compound	space group	case	functional	outward relaxation of surface S atoms relative to the slab center [Å]
MnNbS5	P2_1/m	(100) face, terminated by S over S, S and Nb	r2SCAN+rVV10	0.00